Calculated properties

formula, symmetry, case, theory, remark, result
zincblende Si0.5Ge0.5, -, "Sn_{Ge}–Sn_{Ge} pair, atomically ordered alloy", r2SCAN meta-GGA, Sn_Ge–Sn_Ge(0) can rearrange into a lower defect, "relative energy of the most stable configuration found at 5.55 Å separation (q = 0, closest pair set to zero) -0.02 eV"
hexagonal TiNbWN3, No. 174, "neutral Va_{Ti}, 36-atom supercell, referenced to the pure elements", HSE06 hybrid DFT, doubtful: it includes the strain energy of another functional's geometry, formation energy E_f 5.62 eV